Simulation summary

Compound; Symmetry; Method; Density [g/cm³]; Energy above competing phases [meV/atom]; Cohesive energy [eV/atom]
Ba2Sr2MnFeTaWO12; P-4; r2SCAN; 7.07; 23; 6.12